DFT results

According to r2SCANh, K₂TiTe₃ (Cmc2₁) has a volume of the unit cell (24 atoms) of 904.1 Å³.
According to HISS, Sc₃Ni₂Ga (P4/mmm) has a volume of the unit cell (Z = 1) of 100.1 Å³ and a volume per atom of 16.68 Å³.
At the rev-vdW-DF2 level, Hf2VPt (P4/mmm) shows a volume of the unit cell (Z = 1) of 70.49 Å³.
According to r²SCAN, Ni₅Pd₅Pt₂ (C2/m) has a volume of the unit cell of 321.1 Å³, a number of formula units Z of 2 and a volume per atom of 13.38 Å³.